We ran r²SCAN+U on O12 Pu1 Y6 [R-3, No. 148] and found that its volume of the conventional unit cell (hexagonal axes) is 797.4 Å³, its number of atoms in the cell is 57 and its volume per atom is 13.99 Å³. We ran r²SCAN on NaMgBO3 [C2/c] and found that its unit-cell volume is 236.2 Å³ and its number of formula units Z is 4. When Au2 Mg1 Pd3 [P-3m1, No. 164] is calculated with r²SCAN, the unit-cell volume (Z = 1) is 96.16 Å³. When F6 Na1 Rb2 Rh1 [Fm-3m, No. 225] is calculated with r²SCAN+rVV10, the unit cell volume (Z = 4) is 594.0 Å³. We ran GGA-PBEsol on Be1 Cd1 Se3 Zn1 [P3m1, No. 156] and found that its unit cell volume is 134.0 Å³ and its number of formula units Z is 1. We ran LDA on Pd1 Pt5 [C2/m, No. 12] and found that its unit cell volume (12 atoms) is 175.7 Å³. We ran PET-OMat-S (machine-learned potential) on PrFe2Si2 [I4/mmm] and found that its volume of the conventional unit cell is 159.4 Å³, its number of atoms in the cell is 10 and its volume per atom is 15.94 Å³. We ran r²SCAN on hexagonal WSi2 [P6222] and found that its unit cell volume is 120.2 Å³ and its number of formula units Z is 3. When O6 Sn1 Sr1 Te1 [P312, No. 149] is calculated with PBE0, the unit cell volume (9 atoms) is 131.3 Å³. When I1 In4 S1 Se2 [Cm, No. 8] is calculated with GGA-PBE, the volume of the unit cell (16 atoms) is 522.5 Å³ and the volume per atom is 32.66 Å³. We ran r²SCAN+rVV10 on Mo1 Ne2 S2 [P-3m1, No. 164] and found that its unit cell volume (Z = 2) is 187.6 Å³ and its volume per atom is 18.76 Å³. When HfIr [P213] is calculated with r²SCAN, the volume of the unit cell (8 atoms) is 145.8 Å³ and the volume per atom is 18.22 Å³. When D022 TaPd3 [I4/mmm, No. 139] is calculated with vdW-DF3-opt2, the conventional cell volume (Z = 2) is 121.6 Å³. We ran HSE on Cl6 K2 Li1 Sc1 [I4/m, No. 87] and found that its cell volume (Z = 2) is 504.7 Å³. We ran r²SCAN+D3(BJ) on Mo1 S2 Se4 W2 [P3m1, No. 156] and found that its volume of the conventional unit cell (Z = 1) is 181.7 Å³ and its volume per atom is 20.18 Å³. When N3 Y4 [Pm-3m, No. 221] is calculated with GGA-PBEsol, the volume of the conventional unit cell (7 atoms) is 114.4 Å³ and the volume per atom is 16.35 Å³.